1. TaNbWMn in F-43m: r2SCAN free-carrier plasma energy without interband screening 5.55 eV, energy of the lowest-lying plasmon 15.36 eV, fraction of incident sunlight absorbed by an opaque specimen 38 %, visible transmittance T_vis at a film thickness of 10 nm 13 %, average interband ε₂ between 800 and 2500 nm 40
2. Zr2RuGa8 in P4/mmm, Sn dopant on a Ga site (site 2 of 3), on 1 of 32 sublattice sites: PBEsol ΔE_sub 0.63 eV
3. defect chalcopyrite HgIn2Te4 in I-4: r2SCAN+rVV10 and r2SCAN C16 0.1 GPa
4. AgZnPO4 (silver zinc phosphate) in P2_1: r2SCAN + spin-orbit coupling SOC-corrected r2SCAN band gap 2.45 eV
5. Sc2(SeO3)2(SeO4) in P2_1/c, T = 300 K: r2SCAN cubic-to-harmonic force ratio in percent at classical thermal displacements 15
6. GaPBr in R-3m: r2SCAN+rVV10 formation energy -0.61 eV/atom
7. Fm-3m Cu(100) on R-3m CuAlO2(01-12): r2SCAN+rVV10 with HSE06 band edges (remark: this method failed a lab check: a barrier's change between two metals on one substrate) n-SBH 1.72 eV, p-SBH 1.78 eV
8. Ge3SeTe2 in Pmmn, -1% biaxial strain parallel to (100): PBEsol cell volume per atom 24.1 Å³/atom